Simulation summary

Task: estimate the r²SCAN+rVV10 result for Na₃CeAc₂S₆ in C2/m.
Answer: energy separation to the next valence band of the same spin 1.98 eV and splitting between the highest spin-up and highest spin-down valence states 1.97 eV

Task: estimate the r²SCAN+U+rVV10 result for β-TiCl₃.
Answer: energy separation to the next valence band of the same spin 1.66 eV

Task: estimate the DFT (r2SCAN) result for K₃MnH₅ in I4/mcm.
Answer: energy separation to the next valence band of the same spin 0.00 eV

Q: What does DFT (r2SCAN) give for CaCu₂O₃ in Pmmn?
A: The energy separation to the next valence band of the same spin is 0.00 eV.

Q: What does DFT (r2SCAN) give for Ca₂CdIrO₆ in R3̄?
A: The energy separation to the next valence band of the same spin is 0.16 eV.

Task: estimate the r²SCAN+rVV10 result for Rb₂Bi₂US₆ in C2/m.
Answer: energy separation to the next valence band of the same spin 0.00 eV

Q: What does DFT (r2SCAN) give for CsGdCr₂O₈ in P3̄m1?
A: The energy separation to the next valence band of the same spin is 0.00 eV.

Q: What does DFT (r2SCAN) give for Ba₃ZnOs₂O₉ in P6₃/mmc?
A: The energy separation to the next valence band of the same spin is 0.00 eV.

Task: estimate the DFT (r2SCAN) result for Cu₃Ga₂(SeO₃)₆ in P2₁/c.
Answer: energy separation to the next valence band of the same spin 0.14 eV

Task: estimate the DFT (r2SCAN) result for La3GdO4Br4 in P4mm.
Answer: energy separation to the next valence band of the same spin 0.00 eV

Q: What does DFT (r2SCAN) give for Rb₂La₂IrO₇ in R3̄c?
A: The energy separation to the next valence band of the same spin is 0.00 eV.

Task: estimate the DFT (r2SCAN) result for Ba2CaPuO6 in C2/m.
Answer: energy separation to the next valence band of the same spin 0.89 eV

Task: estimate the r²SCAN+rVV10 result for Li₄Y₃UTe₈ in R3̄m.
Answer: energy separation to the next valence band of the same spin 0.00 eV

Q: What does DFT (r2SCAN) give for olivine-type Mn₂SiS₄ in Pnma?
A: The energy separation to the next valence band of the same spin is 0.29 eV.

Task: estimate the r²SCAN+U result for BaCoO₂Cl in Cmcm.
Answer: energy separation to the next valence band of the same spin 0.71 eV

Q: What does r²SCAN+rVV10 give for Er₆IrI₁₀ in P1̄?
A: The energy separation to the next valence band of the same spin is 0.11 eV.

Task: estimate the r²SCAN+U result for SrNiF₅ in P2₁/c.
Answer: energy separation to the next valence band of the same spin 0.00 eV

Q: What does DFT (r2SCAN) give for Mn3Sc3Se8 in R-3m?
A: The energy separation to the next valence band of the same spin is 0.00 eV.

Q: What does DFT (r2SCAN) give for Sr₃RuN₃ in Cmcm?
A: The energy separation to the next valence band of the same spin is 0.20 eV.

Q: What does r²SCAN+rVV10 give for Na₄Sc₃UTe₈ in R3̄m?
A: The energy separation to the next valence band of the same spin is 0.00 eV.

Q: What does DFT (r2SCAN) give for Ag2MnSiS4 in I-42m?
A: The energy separation to the next valence band of the same spin is 0.01 eV.

Task: estimate the r²SCAN+rVV10 result for Cs₄CuSb₂Cl₁₂ layered double perovskite.
Answer: energy separation to the next valence band of the same spin 0.01 eV

Q: What does r²SCAN+U give for Ca₄CoO₆ in R3̄c?
A: The energy separation to the next valence band of the same spin is 0.03 eV.

Q: What does DFT (r2SCAN) give for Ba2GaRuO6 in Fm-3m?
A: The energy separation to the next valence band of the same spin is 0.30 eV.

Task: estimate the DFT (r2SCAN) result for ordered K₁.₅Na₀.₅OsO₄ in P3̄m1.
Answer: energy separation to the next valence band of the same spin 0.00 eV

Q: What does r²SCAN+U give for Li2CoSnO4 in C2?
A: The energy separation to the next valence band of the same spin is 0.09 eV.

Q: What does DFT (r2SCAN) give for Ba2FeN2 in C2/m?
A: The energy separation to the next valence band of the same spin is 0.51 eV.

Q: What does r²SCAN+U+rVV10 give for ordered Ba₀.₅Ca₀.₅MnCl₄ in P3̄?
A: The energy separation to the next valence band of the same spin is 0.00 eV.

Q: What does r²SCAN+U give for RbSn₂MoF₈ in P1̄?
A: The energy separation to the next valence band of the same spin is 0.25 eV.

Q: What does DFT (r2SCAN) give for LiSr₂PuO₆ in P2₁/c?
A: The energy separation to the next valence band of the same spin is 0.01 eV.

Q: What does r²SCAN+rVV10 give for Ag₂RuCl₆ in P1̄?
A: The energy separation to the next valence band of the same spin is 0.26 eV.

Q: What does r²SCAN+U give for LiBi₂MnO₆ in R3?
A: The energy separation to the next valence band of the same spin is 0.05 eV.